We ran r²SCAN+rVV10 on C₉H₁₂N₂O [P2₁] and found that its electron density-of-states effective mass is 6.8 m_e, its conduction band effective density of states Nc at room temperature is 4.5e+20 cm⁻³, its CB1–CB2 separation is 0.00 eV, its mh is 7.6 m_e, its hole DOS effective mass is 16 m_e and its NV (300 K) is 1.6e+21 cm⁻³.

When Na₂NpSnSe₄ [P2/m] is calculated with r²SCAN+rVV10, the electron density-of-states effective mass is 10 m_e, the conduction band effective density of states Nc at room temperature is 8.4e+20 cm⁻³, the separation between the lowest conduction band and the next one of the same spin is 0.00 eV, the mh is 0.88 m_e, the hole DOS effective mass is 2.5 m_e and the NV (300 K) is 9.6e+19 cm⁻³.

We ran r²SCAN+rVV10 on SbF₃ [Imm2] and found that its electron density-of-states effective mass is 2.0 m_e, its conduction band effective density of states Nc at room temperature is 7.2e+19 cm⁻³, its CB1–CB2 separation is 1.41 eV, its mh is 3.8 m_e, its hole DOS effective mass is 5.4 m_e and its NV (300 K) is 3.2e+20 cm⁻³.

We ran r²SCAN on SrBiGaO4 [Cmcm] and found that its electron density-of-states effective mass is 0.85 m_e, its conduction band effective density of states Nc at room temperature is 2e+19 cm⁻³, its CB1–CB2 separation is 0.45 eV, its mh is 0.72 m_e, its hole DOS effective mass is 2.6 m_e and its NV (300 K) is 1e+20 cm⁻³.